Computed values

Measurements on VO(SO4) (P4/n) find a density of 3.36 g/cm³ (α, powder, X-ray density). According to r2SCAN+U, α-vanadyl sulfate has a mass per unit volume of 3.40 g/cm3 and an E$_{hull}$ (compound itself excluded from the hull) of 16 meV per atom. According to r²SCAN, the (011) surface of Zr3Cr2Ga6 (Pmmn) has a surface energy of 1.57 J m⁻². According to r2SCAN+rVV10, C8H12MnN2O4S (Pmc21) has an energy above the hull (EAH) of 146 meV per atom, a crystal binding energy relative to isolated atoms of 4.66 eV/atom and a mass per unit volume of 1.85 g/cm3. According to HSE, Ba$_3$CuFe$_2$O$_9$ (P-3m1) has a max. abs. magnetic moment per Fe atom (within atomic spheres) of 3.44 Bohr magnetons, a max. abs. magnetic moment per Cu atom (within atomic spheres) of 0.79 Bohr magnetons and a max. abs. magnetic moment per O atom (within atomic spheres) of 0.17 Bohr magnetons. At the r²SCAN level, Ag5CuF6 (P-1) shows a 4d orbital population per Ag atom (occupied states) of 9.9, a barycentre of the filled part of the Ag 4d band referenced to the Fermi energy of -2.97 eV, a 3d orbital population per Cu atom (occupied states) of 9.2, a barycentre of the filled part of the Cu 3d band referenced to the Fermi energy of -2.95 eV, a 2p orbital population per F atom (occupied states) of 5.7 and a barycentre of the filled part of the F 2p band referenced to the Fermi energy of -5.25 eV. According to r²SCAN, MoBe$_{12}$ (I4/mmm) has an abs. cross section per particle volume (small sphere in water, 400–700 nm) of 15 μm²/μm³ and an abs. cross section per particle volume (small sphere in water, 700–1350 nm) of 5.1 μm²/μm³. At the r²SCAN level, Zn$_2$Ge$_2$AsP$_3$ (C2) (remark: signs depend on the cell's orientation) shows an electro-optic tensor element r$_{63}$ of 1.81 pm/V and an electro-optic tensor element r$_{22}$ of 0.07 pm/V. According to r2SCAN+rVV10, GdSbI6 (C2) has a computed VBM–CBM gap of 2.26 eV. At the r²SCAN level, YCrO4 (I41/amd) shows a saturation magnetization of 0.15 T and a spin polarization ratio at the Fermi level of 100 %. At the r²SCAN level, Zr$_2$Pd$_2$GaSb (I-42d) (300 K) shows a size of cubic forces relative to harmonic forces in per cent for classical thermal motion of 14, a four-phonon scattering as a percentage of all scattering of heat-carrying phonons of 5 and a coherences' conductivity κ$_C$ as a percentage of total lattice thermal conductivity of 2. According to DFT-LDA, Nb$_4$Co$_3$Ir (I4/mmm) (-1.5% strain applied along the [110] axis) has a DOS near E$_F$ (about ±0.2 eV) of 0.920 states/eV per atom, an energy difference ΔE with respect to the unstrained lattice of 0.832 meV per atom and a uniaxial normal stress (compression negative) of -1.183 GPa. At the PBEsol+D3 level, CdHgSSe (I-4m2) (remark: doubtful: it includes the strain energy of another functional's geometry) shows a formation energy from the elements of -0.40 eV/atom.